DFT results

Within DFT-PBEsol, YSeO<sub>3</sub>F [P2<sub>1</sub>/m] (-0.75% axial strain in the [100] direction) is found to have an elastic strain energy of 0.464 meV/atom and a tension-positive uniaxial stress of -1.188 GPa.
In<sub>2</sub>Zr<sub>2</sub>Sc<sub>4</sub>ON [I4/mmm] was studied in MACE-MPA-0 (machine-learned potential), where its E<sub>f</sub> equals -1.27 eV atom⁻¹.
Within DFT-r2SCAN, GaIrMg [I4mm] is found to have a reflectance at 450 nm of 45 %, a reflectance at 550 nm of 46 %, a reflectance at 633 nm of 49 % and a reflectance at 650 nm of 49 %.
Ba<sub>2</sub>InCmTe<sub>5</sub> [Cmc2<sub>1</sub>] was studied in r2SCAN+rVV10, where its formation energy relative to the convex hull equals 0.0 meV/atom, its cohesive energy E<sub>c</sub> equals 4.17 eV atom⁻¹, its crystal density equals 6.42 g cm⁻³, its total moment μ<sub>tot</sub> equals 0.00 μB per formula unit and its formation energy with SOC equals -1.522 eV atom⁻¹.
Within DFT-r2SCAN, RuBiO<sub>4</sub> [P2<sub>1</sub>/c] (remark: has imaginary modes) is found to have a phonon ω<sub>min</sub> (imaginary modes negative) of -15 cm-1 and an ω<sub>max</sub> of 732 cm-1.
In<sub>3</sub>MgSr<sub>2</sub> [Cm] was studied in DFT-r2SCAN, where its theoretical energy gap equals 0.00 eV.
Within DFT-r2SCAN, Pt<sub>5</sub>TaMg<sub>4</sub> [P4/mmm] is found to have a reflectance at 450 nm of 54 %, a reflectance at 550 nm of 64 %, a reflectance at 633 nm of 65 % and a reflectance at 650 nm of 66 %.
GaIn<sub>2</sub>Tl<sub>3</sub>I<sub>6</sub> [C2/m] was studied in r2SCAN+rVV10, where its magnitude of C<sub>Q</sub>(Ga) equals 2.89 MHz and its highest NQR transition frequency for Ga equals 1.49 MHz.
La<sub>4</sub>As<sub>2</sub>O<sub>4</sub>S<sub>5</sub> [P1] was studied in DFT-r2SCAN, where its C<sub>11</sub> equals 110 GPa, its C<sub>12</sub> equals 45.5 GPa, its C<sub>13</sub> equals 40.6 GPa, its C<sub>22</sub> equals 113 GPa, its C<sub>23</sub> equals 39.3 GPa and its C<sub>33</sub> equals 82.4 GPa.
Within MACE-MPA-0 (machine-learned potential), TiRhNi2 [I4/mmm] (on the lattice of TiRhCu2) is found to have a lowest ω<sub>opt</sub>(Γ) (< 0 if imaginary) of 113.6 cm-1.
InCsTe<sub>2</sub> [C2/c] was studied in r2SCAN+rVV10, where its theoretical E<sub>g</sub>^dir (with SOC) equals 1.70 eV.
Within DFT-r2SCAN, AlBiSr<sub>2</sub>S<sub>5</sub> [Cmc2<sub>1</sub>] is found to have a ν of the strongest IR band of 345 cm-1, an integrated molar absorption coefficient of the strongest IR band of 506 km/mol, an IR intensity summed over all modes of 4236 km/mol and an ω<sub>LO</sub>,max of 500 cm-1.
Within DFT-r2SCAN, Li<sub>3</sub>AtCl<sub>2</sub> [Imm2] is found to have an electron effective mass along c of 0.37 m_e, an effective mass of electrons along the crystallographic b axis of 0.43 m_e and a m<sub>e</sub>* along a of 0.45 m_e.
CdHg<sub>2</sub>SeS<sub>2</sub> [Cmc2<sub>1</sub>] was studied in r2SCAN+rVV10, where its hole effective mass along the b axis equals 0.81 m_e, its hole effective mass along [100] equals 1.0 m_e and its m<sub>h</sub>* along c equals 1.3 m_e.
V<sub>2</sub>O<sub>5</sub>H<sub>3</sub> [Cm] was studied in r2SCAN+U+rVV10, where its formation energy relative to the convex hull equals 6 meV/atom and its crystal density equals 3.60 g cm⁻³. Measurements on V2O5H3 (haggite, C2/m) find a density of 3.53 g/cm³.
Within DFT-r2SCAN, ScHfRhZn [P4mm] is found to have a magnitude of C<sub>Q</sub>(Zn) of 7.25 MHz and a highest NQR transition frequency for Zn of 2.18 MHz.